Ba$_2$Sr$_2$O(O$_2$)$_3$ (#51)
functional: G₀W₀@r2SCAN
theoretical band gap by G0W0: 5.42 eV

CsGaAl2As2Te2 (I-4m2)
functional: G₀W₀@r2SCAN
theoretical band gap by G0W0: 2.27 eV

ErVO4 (I41/a)
functional: G₀W₀@r2SCAN
remark: 4f levels left out
theoretical band gap by G0W0: 4.68 eV

orthorhombic InClF2 (Cmcm)
functional: G₀W₀@r2SCAN
theoretical band gap by G0W0: 5.33 eV

monoclinic CsGaSi3P4 (P21/m), atoms: as cut
functional: G₀W₀@r2SCAN
theoretical band gap by G0W0: 2.42 eV